Calculated properties

compound, space group, method, result
K3AlS3, C2/m, r²SCAN+rVV10, average K Bader charge 0.81 e; average Al Bader charge 2.33 e; average S Bader charge -1.59 e
VWP2, P-3m1, r2SCAN meta-GGA, average V Bader charge 1.16 e; average W Bader charge 0.98 e; average P Bader charge -1.07 e
NiBa2Si3, Fmmm, r2SCAN meta-GGA, average Ba Bader charge 1.22 e; average Ni Bader charge -0.59 e; average Si Bader charge -0.61 e
BaAg3In2, P6/mmm, r2SCAN meta-GGA, average Ba Bader charge 1.23 e; average Ag Bader charge -0.45 e; average In Bader charge 0.07 e
Ba2P2O7, Pnma, r2SCAN meta-GGA, average Ba Bader charge 1.69 e; average P Bader charge 3.86 e; average O Bader charge -1.59 e
AuMg2Ca, Cmcm, r2SCAN meta-GGA, average Ca Bader charge 1.34 e; average Mg Bader charge 0.97 e; average Au Bader charge -3.28 e
BiSeO3Cl, Pnma, r2SCAN meta-GGA, average Bi Bader charge 2.03 e; average Se Bader charge 2.10 e; average Cl Bader charge -0.70 e; average O Bader charge -1.14 e
Ta3MnCa4N8, R-3m, r2SCAN meta-GGA, average Ca Bader charge 1.40 e; average Mn Bader charge 1.39 e; average Ta Bader charge 2.46 e; average N Bader charge -1.80 e
Ir6RuLa12, R-3, r2SCAN meta-GGA, average La Bader charge 1.22 e; average Ru Bader charge -1.81 e; average Ir Bader charge -2.13 e
Au3CaSr, Cmcm, r2SCAN meta-GGA, average Sr Bader charge 1.47 e; average Ca Bader charge 1.41 e; average Au Bader charge -0.96 e
BiSr2BaO6, P2_1/c, r2SCAN meta-GGA, average Ba Bader charge 1.57 e; average Sr Bader charge 1.62 e; average Bi Bader charge 2.58 e; average O Bader charge -1.23 e
IrLiNa2O4, P2/m, r2SCAN meta-GGA, average Na Bader charge 0.87 e; average Li Bader charge 0.90 e; average Ir Bader charge 1.93 e; average O Bader charge -1.14 e
PtSc2Sb, Amm2, r2SCAN meta-GGA, average Sc Bader charge 1.63 e; average Pt Bader charge -1.92 e; average Sb Bader charge -1.33 e
potassium tetrachlorozincate, Pna2_1, r²SCAN+rVV10, average K Bader charge 0.88 e; average Zn Bader charge 1.15 e; average Cl Bader charge -0.73 e
PtSrGeSi2, I4mm, r2SCAN meta-GGA, average Sr Bader charge 1.40 e; average Pt Bader charge -1.78 e; average Ge Bader charge -0.43 e; average Si Bader charge 0.41 e
C13H10BrClN2PdS, P-1, r²SCAN+rVV10, average Cl Bader charge -0.25 e
Ag2Mg3La, P6/mmm, r2SCAN meta-GGA, average La Bader charge 1.32 e; average Mg Bader charge 1.14 e; average Ag Bader charge -2.37 e
Ni4Mg3Ge4, Immm, r2SCAN meta-GGA, average Mg Bader charge 1.63 e; average Ni Bader charge -0.41 e; average Ge Bader charge -0.81 e
Na2Co2(C2O4)3·2H2O, P2_1/c, r²SCAN+U+rVV10, average Na Bader charge 0.90 e; average Co Bader charge 1.47 e; average H Bader charge 0.65 e; average C Bader charge 1.74 e; average O Bader charge -1.27 e
cubic perovskite barium germanate, -, r2SCAN meta-GGA, average Ba Bader charge 1.57 e; average Ge Bader charge 2.47 e; average O Bader charge -1.35 e
AlAg5, Pmmn, r2SCAN meta-GGA, average Ag Bader charge -0.20 e; average Al Bader charge 1.01 e
Al2Cr3V, P4mm, r2SCAN meta-GGA, average V Bader charge 0.32 e; average Cr Bader charge -0.30 e; average Al Bader charge 0.29 e
SnPt2Ti2Ge, Pm, r2SCAN meta-GGA, average Ti Bader charge 1.56 e; average Pt Bader charge -1.77 e; average Sn Bader charge 0.33 e; average Ge Bader charge 0.08 e
Ga6PtLa, P4/mmm, r2SCAN meta-GGA, average La Bader charge 1.47 e; average Pt Bader charge -1.40 e; average Ga Bader charge -0.01 e